Computed values

orthorhombic Ta₃SiN [Cmcm, no. 63]
functional: r2SCAN
unit cell volume (20 atoms): 277.6 Å³
volume per atom: 13.88 Å³

trigonal B₂NP [P3m1, no. 156]
functional: PBE
unit cell volume: 35.41 Å³
number of atoms in the cell: 4

FeB-type titanium monosilicide [Pnma, no. 62]
functional: LDA
unit cell volume: 113.5 Å³
number of formula units Z: 4

tetragonal BaGa₃Al [I4mm, no. 107]
functional: PBEsol
unit cell volume (Z = 2): 223.4 Å³

bytízite (Cu₃SbSe₃)
functional: BEEF-vdW
unit cell volume: 620.5 Å³
number of atoms in the cell: 28

monoclinic LaYAl₂O₆ [Pm, no. 6]
functional: SevenNet-l3i5 (machine-learned potential)
unit cell volume: 126.5 Å³
number of formula units Z: 1

rhombohedral B₄NAsSb₂ [R3m, no. 160]
functional: LDA
unit cell volume (hexagonal axes): 331.6 Å³
number of atoms in the cell: 24
volume per atom: 13.82 Å³

orthorhombic Ni₃Pd₃AgBi [Amm2, no. 38]
functional: r2SCAN
unit cell volume: 235.5 Å³
number of atoms in the cell: 16
volume per atom: 14.72 Å³

BaNiInO4 [Cc]
functional: r2SCAN+U
unit cell volume (Z = 12): 1111 Å³

CaFe2As2 [I4/mmm]
functional: r2SCAN
unit cell volume (10 atoms): 185.8 Å³

hexagonal Cr₄NbN₅ [P6̄m2, no. 187]
functional: r2SCAN
unit cell volume (Z = 1): 93.00 Å³

NbRh2 [Fd-3m]
functional: r2SCAN
unit cell volume: 370.5 Å³
number of atoms in the cell: 24

tetragonal Lu₂BiO₂ [I4/mmm, no. 139]
functional: r2SCAN
unit cell volume: 190.0 Å³
number of formula units Z: 2
volume per atom: 19.00 Å³

Ta3Zr2CN4 [P3m1]
functional: HSE06
unit cell volume: 113.6 Å³
number of formula units Z: 1
volume per atom: 11.36 Å³

Nb4W5Mo [P4/mmm]
functional: SevenNet-l3i5 (machine-learned potential)
unit cell volume: 168.5 Å³
number of formula units Z: 1
volume per atom: 16.85 Å³

orthorhombic SnCl₃Br [Pmn2₁, no. 31]
functional: HSE06+D3
remark: doubtful: two programs disagree under rev-vdW-DF2
unit cell volume (Z = 2): 368.9 Å³

LuTiO₃ perovskite
functional: r2SCAN+U+rVV10
unit cell volume (20 atoms): 223.6 Å³

hexagonal cobalt monosilicide [P6₃/mmc, no. 194]
functional: GFN1-xTB (tight binding)
unit cell volume: 51.69 Å³
number of atoms in the cell: 4
volume per atom: 12.92 Å³

monoclinic PdCdCu₃ [C2/c, no. 15]
functional: r2SCAN+rVV10
unit cell volume: 271.2 Å³
number of atoms in the cell: 20
volume per atom: 13.56 Å³

rhombohedral CrAl₃Ga [R3̄m, no. 166]
functional: SCAN
unit cell volume (hexagonal axes, Z = 3): 267.1 Å³

Li2YO6I [R-3]
functional: HSE06
unit cell volume (hexagonal axes): 344.7 Å³
number of formula units Z: 3

cubic spinel Zn2GeO4 [Fd-3m]
functional: PBE
unit cell volume (56 atoms): 602.6 Å³

trigonal LiAg₂Al₃Te₆ [P31m, no. 157]
functional: PET-OMAD-S (machine-learned potential)
unit cell volume (12 atoms): 314.0 Å³
volume per atom: 26.17 Å³

monoclinic Cu₂Pd₃O₈ [C2/m, no. 12]
functional: r2SCAN
unit cell volume (26 atoms): 286.5 Å³
volume per atom: 11.02 Å³

T′-Nd2CuO4 [I4/mmm]
functional: AM05
unit cell volume: 188.0 Å³
number of atoms in the cell: 14

monoclinic Pd₃Te₄ [C2/m, no. 12]
functional: HISS
unit cell volume: 322.9 Å³
number of formula units Z: 2
volume per atom: 23.06 Å³

RuSi2 [P4/mmm]
functional: OFR2
unit cell volume (3 atoms): 42.68 Å³

orthorhombic disilver sulfide [Cmcm, no. 63]
functional: LDA
unit cell volume (12 atoms): 219.2 Å³
volume per atom: 18.27 Å³

NbWSi [Pnma]
functional: r2SCAN+SOC
unit cell volume (Z = 4): 186.3 Å³

tetragonal lithium yttrium tetrafluoride [I4₁/a, no. 88]
functional: r2SCAN+rVV10
unit cell volume: 282.0 Å³
number of atoms in the cell: 24

rhombohedral RbBS₂ [R3̄c, no. 167]
functional: r2SCAN
unit cell volume (hexagonal axes): 1984 Å³
number of formula units Z: 18

triclinic KAgMgSeS [P1̄, no. 2]
functional: SOGGA
unit cell volume: 252.7 Å³
number of formula units Z: 2